Simulation summary

Q: What does PBE+U give for CaMn₂O₄ marokite (remark: in its own antiferromagnetic order)?
A: The net spin moment is 0.00 μ_B/atom.

Q: What does HSE06 give for Sr4Zr3TiO12 in P-1?
A: The net spin moment is 0.00 μ_B/atom.

Q: What does r2SCAN+rVV10 give for tetragonal C₁₀H₆Cl₆CoN₂ in P4̄b2?
A: The net spin moment is 0.00 μ_B/atom.

Task: estimate the rVV10+SOC result for tetragonal AgNi₅ in P4/mmm.
Answer: net spin moment 0.46 μ_B/atom

Task: estimate the r2SCAN result for monoclinic Al₄O₇Sr in C2/c.
Answer: net spin moment 0.00 μ_B/atom

Q: What does r2SCAN+U give for Y2NiCoO6 in R-3?
A: The net spin moment is 0.30 μ_B/atom.

Q: What does r2SCAN+rVV10 give for orthorhombic Sn₂Te₃Zr₁₁ in F222?
A: The net spin moment is 0.00 μ_B/atom.

Task: estimate the r2SCAN result for monoclinic Al₂Au₄Zr₃ in C2/m.
Answer: net spin moment 0.00 μ_B/atom

Task: estimate the r2SCAN result for orthorhombic AsNdRh₂ in Cmcm (remark: 4f moments left out).
Answer: net spin moment 0.00 μ_B/atom

Q: What does r2SCAN give for monoclinic KO₄RbRu in P2₁/m?
A: The net spin moment is 0.00 μ_B/atom.

Q: What does r2SCAN give for trigonal CoRu₃ in P3̄m1 (remark: the magnetic order is undecided)?
A: The net spin moment is 0.00 μ_B/atom.

Q: What does r2SCAN give for orthorhombic Ac₂CuSbSe₃Te₂ in Pnma?
A: The net spin moment is 0.00 μ_B/atom.

Task: estimate the r2SCAN+rVV10 result for triclinic Br₈CeHg₂K in P1̄.
Answer: net spin moment 0.08 μ_B/atom

Q: What does PBEsol give for orthorhombic Co₃FePd₃ in Imm2?
A: The net spin moment is 1.30 μ_B/atom.

Task: estimate the r2SCAN result for triclinic AgAl₁₇Ca₇Se₃₂ in P1.
Answer: net spin moment 0.00 μ_B/atom

Task: estimate the r2SCAN result for hexagonal Mg₁₄MnY in P6̄m2.
Answer: net spin moment 0.29 μ_B/atom

Q: What does r2SCAN give for orthorhombic Al₃GeMgN₅ in Pmn2₁?
A: The net spin moment is 0.00 μ_B/atom.

Task: estimate the r2SCAN result for Ti4Ta5O in Immm (remark: the magnetic order is undecided).
Answer: net spin moment 0.00 μ_B/atom

Task: estimate the HSEsol result for monoclinic P₂Rh₂SiTe in P2₁.
Answer: net spin moment 0.00 μ_B/atom

Task: estimate the r2SCAN result for Zr3Ge2 in P4/mbm.
Answer: net spin moment 0.00 μ_B/atom

Q: What does r2SCAN give for tetragonal B₂SiV₅ in I4/mcm?
A: The net spin moment is 0.00 μ_B/atom.

Q: What does r2SCAN give for Hf2ZrTi2Os5Ir5Al5 in P4mm?
A: The net spin moment is 0.00 μ_B/atom.

Q: What does PBEsol+SOC give for tetragonal CuNpOP in P4/nmm (uniaxial strain ∥ [001]: +2.4%, transverse dimensions constant)?
A: The net spin moment is 0.67 μ_B/atom.

Q: What does PBEsol give for trigonal IrZn₅ in P3m1?
A: The net spin moment is 0.00 μ_B/atom.